According to r²SCAN+rVV10, C7H8N2O3S (P-1) has a Pugh's ductility index (B/G) of 2.25, a compressional wave velocity of 4.06 km/s, a transverse wave speed cT of 2.15 km/s, an average sound velocity of 2.40 km/s, a TD of 338 K and a lower limit of lattice thermal conductivity of 1.0 W m-1 K-1. According to r²SCAN, Y2TaRu5Si2 (P4/mbm) (remark: metallic, and in good metals electrons carry most of the heat) has a Pugh's ductility index (B/G) of 1.86, a compressional wave velocity of 6.04 km/s, a transverse wave speed cT of 3.38 km/s, an average sound velocity of 3.76 km/s, a TD of 443 K and a lower limit of lattice thermal conductivity of 1.1 W m-1 K-1. According to r²SCAN, Sr2AuAl3 (Fmmm) (remark: metallic, and in good metals electrons carry most of the heat) has a Pugh's ductility index (B/G) of 1.82, a compressional wave velocity of 4.01 km/s, a transverse wave speed cT of 2.26 km/s, an average sound velocity of 2.51 km/s, a TD of 250 K and a lower limit of lattice thermal conductivity of 0.53 W m-1 K-1. At the r²SCAN+rVV10 level, C₈H₂₄MnN₂Se₁₀Sn₄ (I4̄, #82) shows a Pugh's ductility index (B/G) of 1.96, a compressional wave velocity of 2.72 km/s, a transverse wave speed cT of 1.50 km/s, an average sound velocity of 1.67 km/s, a TD of 201 K and a lower limit of lattice thermal conductivity of 0.52 W m-1 K-1.